First-principles data

r²SCAN+U predicts that Li4CoGeO6 [C2] has a site moments (Co) of 0.96 μB.
HSE06 + SOC predicts that rhombohedral PtS2 [R-3m] has a undoped Seebeck coefficient (900 K) of -522 μV/K.
r²SCAN with HSE06 band edges predicts that Sb on Ta's site in Ta3N5 [Cmcm] (site 8f at 0 0.13 0.56, in equilibrium with the phases into which the crystal would decompose) has a formation energy with Fermi level in mid gap of 3.56 eV.
r2SCAN meta-GGA predicts that Li3CrH7 [Cm] has a calculated least direct gap of 2.96 eV.
HSE06 + SOC predicts that electrons in Sb2Te3 [P-3m1] has a highest power factor over relaxation time (300 K) of 15 ×10¹⁰ W/(m K² s) and a highest power factor over relaxation time (600 K) of 52 ×10¹⁰ W/(m K² s).
r²SCAN+rVV10 predicts that the tetragonal Sn4TiO10(2 0 1) surface [P-421m] has a surface energy of 1.7 J/m².
r²SCAN+rVV10 shifted to the HSE06 gap gives hexagonal Ta6O19Te2 [P63/m] a refractive index at long wavelengths of 2.18, an electronic permittivity of 4.76, a refractive index at 589 nm of 2.25, a birefringence at long wavelengths of 0.005, a birefringence at 589 nm of 0.003 and a Abbe number of 26.
r2SCAN meta-GGA predicts that BaCaPd2P2 [P-3m1] has a permittivity at 633 nm (ε1) of -0.28 and a permittivity at 633 nm (ε2) of 6.5.
r²SCAN + SOC predicts that holes in chalcopyrite AgGaS2 [I-42d] has a Seebeck coefficient at 600 K (doping 1e+18 per cm³) of 716 μV/K, a Seebeck coefficient at 600 K (doping 1e+19 per cm³) of 519 μV/K, a Seebeck coefficient at 600 K (doping 1e+20 per cm³) of 327 μV/K and a Seebeck coefficient at 600 K (doping 1e+21 per cm³) of 158 μV/K.
r2SCAN meta-GGA gives monoclinic Pd3Te4 [C2/m] a permittivity at 633 nm (ε1) of -14 and a permittivity at 633 nm (ε2) of 15.
PET-MAD-S 1.6 (machine-learned potential) predicts that Ti2Rh2Co3Ni [Fmmm] (+2.4% uniaxial strain along [001], other dimensions held) has a lowest optical phonon at the zone centre (negative if imaginary) of 75.82 cm⁻¹.
r2SCAN meta-GGA gives tetragonal AuRhMg5 [P4/mmm] a bulk modulus of 68 GPa.